r2SCAN+U and HSE06 predicts that ZnNi4O5 in Immm has an electronic permittivity of 4.94, an ionic permittivity of 8.41, a refractive index of 2.22, a birefringence of 0.012, a reflectance below the gap of 0.144 and an electronic polarisability of 12.6 Å³ per formula unit. DFT (r2SCAN) predicts that La2AuSi in P21/m has a unscreened plasma energy of free electrons of 2.53 eV, a least unscreened plasma energy over polarisations of 2.25 eV, a lowest plasmon of 12.56 eV, a sunlight absorbed by an opaque piece of 49 %, a daylight through a 10 nm film of 27 % and a width of hyperbolic range of 0.00 eV. r2SCAN with HSE06 band edges gives F<sub>O</sub> in high-temperature barium metasilicate (site 4a at 0.24 0.61 0.83) a transition level above valence band (+1/-1) of 4.62 eV and a transition level below conduction band (+1/-1) of 1.76 eV. r2SCAN+rVV10 gives RbFeSeS in Immm a hole mass (along b) of 0.75 m_e, a hole mass (along a) of 0.91 m_e and a hole mass (along c) of 6.2 m_e. DFT (r2SCAN) gives BaLa(BO<sub>3</sub>)<sub>2</sub> in C2/c, monoclinic a shear modulus of 20.1 GPa, a Young's modulus of 55.3 GPa, a Poisson ratio of 0.38, a density of 4.47 g/cm³, a hydrostatic bulk modulus of 73.7 GPa and a universal anisotropy index of 3.1. MACE-MPA-0 (machine-learned potential) gives ScGaNb<sub>2</sub>O<sub>8</sub> in P-1, triclinic (2 + 2 superlattice) a volume of 11.6 Å³/atom. r2SCAN+rVV10 with HSE06 band edges predicts that trigonal Ta<sub>2</sub>C(01-11) on top of B1 LiF(100) (remark: this method failed a lab check: a barrier's change between two metals on one substrate) has an electron barrier of 5.67 eV and a hole barrier of 6.18 eV. DFT (r2SCAN) gives BaRhCuSb2 in P4/nmm a bulk modulus of 78 GPa.